According to MACE-MPA-0+D3(BJ) (machine-learned potential), a (101)-oriented surface of AuLaO (space group P4/nmm, No. 129) (14.1 Å thick) has a surface energy of 1.07 J/m2.
At the r²SCAN level, a (100)-oriented surface of Ti5Si4 (space group P41212, No. 92) shows a surface energy of 2.17 J/m2.
At the r²SCAN level, the (110) surface of La2MoO6 (space group P21/c) shows a surface energy of 0.60 J/m2.
At the r²SCAN level, the (100) surface of Cu5Ge (space group C2/m) (7.6 Å film) shows a surface energy of 1.49 J/m2.
At the r²SCAN level, a (114)-oriented surface of BC2P (space group I-42d, No. 122) (remark: may be polar) shows a surface energy of 3.07 J/m2.
According to r²SCAN, a (10-4)-oriented surface of Co2Zr6N (space group P21/c, No. 14) (non-spin-polarized) has a surface energy of 1.86 J/m2.
At the r²SCAN+rVV10 level, a (310)-oriented surface of cubic perovskite cesium cadmium bromide (space group Pm-3m, No. 221) shows a surface energy of 0.30 J/m2.
At the r²SCAN level, a (100)-oriented surface of In5PdLa (space group P4/mmm, No. 123) (outermost layer half a plane of In, subsurface LaPdIn2) shows a surface energy of 0.82 J/m2.
According to r²SCAN, a (201)-oriented surface of calcium metatantalate (space group Pnma, No. 62) has a surface energy of 1.00 J/m2.
According to r²SCAN, a (100)-oriented surface of pyrite-type lead dioxide (space group Pa-3, No. 205) has a surface energy of 1.07 J/m2.
At the r²SCAN level, a (102)-oriented surface of GaNiHf4 (space group P4/mcc, No. 124) shows a surface energy of 2.08 J/m2.
According to r²SCAN, a (001)-oriented surface of PbBiO5As (space group C2/m, No. 12) (outermost layer O, subsurface As) has a surface energy of 0.59 J/m2.
At the r²SCAN level, a (100)-oriented surface of Sn3Ba4O10 (space group Cmce, No. 64) (outermost layer half a plane of O, subsurface 2 O and Ba4Sn3O4) shows a surface energy of 0.88 J/m2.
At the r²SCAN level, a (20-21)-oriented surface of hcp magnesium shows a surface energy of 0.72 J/m2. Measurements on Mg (P63/mmc) find a mean surface energy of 0.79 J/m².
At the r²SCAN+rVV10 level, a (131)-oriented surface of CaSr2O3 (space group C2/m, No. 12) shows a surface energy of 0.79 J/m2.
At the optB88-vdW level, a (10-10)-oriented surface of Ti3Hf3Ge2Si (space group P-62m, No. 189) (18.1 Å thick) (remark: doubtful: it includes the strain energy of another functional's geometry) shows a surface energy of 2.30 J/m2.
At the HSE level, the (001) surface of TiMoSi4 (space group C2/m) (7.1 Å film) (remark: doubtful: it includes the strain energy of another functional's geometry) shows a surface energy of 1.40 J/m2.
At the r²SCAN level, a (100)-oriented surface of Ni16Ta6Ge3Si4 (space group I4/mmm, No. 139) (non-spin-polarized) shows a surface energy of 2.35 J/m2.
At the r²SCAN level, the (105) surface of SrAg2Au (space group I4/mmm) (remark: perhaps lowered by a distortion) shows a surface energy of 0.34 J/m2.
According to r²SCAN, a (100)-oriented surface of anatase hafnium oxide has a surface energy of 1.19 J/m2.
According to r²SCAN, a (301)-oriented surface of Ni8Ge (space group I4/mmm, No. 139) (outermost layer Ni8Ge, subsurface Ni8Ge) has a surface energy of 1.92 J/m2.
At the r²SCAN level, a (001)-oriented surface of PtIr2TaY2Sb3 (space group I-4m2, No. 119) shows a surface energy of 1.19 J/m2.
According to r²SCAN+rVV10, a (11-1)-oriented surface of GaN5O14 (space group C2, No. 5) (remark: may be polar) has a surface energy of 0.24 J/m2.
At the r²SCAN+U level, a (110)-oriented surface of CrZnF5 (space group C2/c, No. 15) (remark: perhaps lowered by a distortion) shows a surface energy of 0.53 J/m2.